First-principles data

TM gives Sn4PbSiN2 (P2/m) a unit cell volume (Z = 1) of 153.7 Å³.
rVV10 predicts that AlSF (#156) has a unit cell volume of 57.72 Å³, a number of atoms in the cell of 3 and a volume per atom of 19.24 Å³.
MACE-MPA-0 (machine-learned potential) predicts that ZrRuSi (#189) has a unit cell volume of 145.4 Å³ and a number of formula units Z of 3.
SevenNet-l3i5 (machine-learned potential) predicts that LiPdGa₂ (#225) has a unit cell volume (Z = 4) of 238.0 Å³ and a volume per atom of 14.87 Å³.
PBE predicts that Ti₂NiAs₂ (#194) has a unit cell volume of 155.4 Å³, a number of formula units Z of 2 and a volume per atom of 15.54 Å³.
HSEsol predicts that Cs2AgBiCl6 (P4/mmm) has a unit cell volume of 320.0 Å³ and a number of formula units Z of 1.
r2SCAN+rVV10 gives Cu₂Mn₃O₈ (#12) a unit cell volume (26 atoms) of 257.1 Å³.
r2SCAN+rVV10 gives MgSnGeCl₆ (#102) a unit cell volume (18 atoms) of 470.5 Å³.
HSE06 gives CdPb3S2Se2 (Pmm2) a unit cell volume of 211.5 Å³ and a number of formula units Z of 1.
PBE gives strontium chromate(VI) (#88) a unit cell volume of 344.2 Å³ and a number of atoms in the cell of 24.
r²SCAN predicts that HfZrMn₂Rh₂Ge₂ (#115) has a unit cell volume of 116.2 Å³, a number of atoms in the cell of 8 and a volume per atom of 14.53 Å³.
PBEsol gives BeZnSe₂ (#160) a unit cell volume (hexagonal axes) of 235.7 Å³ and a number of atoms in the cell of 12.
r2SCAN+D3(BJ) gives C₇H₆As₂ (#4) a unit cell volume (30 atoms) of 359.6 Å³.
PBEsol gives K₅CuSb₂ (#166) a unit cell volume (hexagonal axes, Z = 3) of 838.7 Å³.
PBEsol gives Cd₂ZnSe₃ (#44) a unit cell volume of 312.5 Å³ and a number of atoms in the cell of 12.
r²SCAN gives Ca₇Zr₃Sb₂O₁₈ (#14) a unit cell volume (Z = 2) of 768.6 Å³.
PET-MAD-S 1.6+D3(BJ) (machine-learned potential) predicts that wurtzite InN (P63mc) has a unit cell volume of 61.61 Å³ and a number of formula units Z of 2.
r²SCAN gives Sc₄CPSe₂ (#10) a unit cell volume (8 atoms) of 144.0 Å³ and a volume per atom of 18.00 Å³.
r²SCAN gives GeSc2Se2Te2 (I-4m2) a unit cell volume of 367.1 Å³, a number of formula units Z of 2 and a volume per atom of 26.22 Å³.
r2SCAN+rVV10 predicts that Cs₂Mg₃Te₄ (#72) has a unit cell volume of 1345 Å³, a number of formula units Z of 4 and a volume per atom of 37.35 Å³.
MACE-MPA-0 (machine-learned potential) predicts that ordered Si₀.₅Sn₀.₅ (#156) has a unit cell volume of 164.1 Å³ and a number of atoms in the cell of 6.
revTPSS predicts that TaPd₂Pt (#123) has a unit cell volume of 60.76 Å³ and a number of atoms in the cell of 4.
r²SCAN predicts that ordered MgS₀.₅Te₀.₅ (#160) has a unit cell volume (hexagonal axes, 12 atoms) of 334.3 Å³.
MACE-MPA-0 (machine-learned potential) predicts that Ta₂WMn (#51) has a unit cell volume of 127.0 Å³ and a number of atoms in the cell of 8.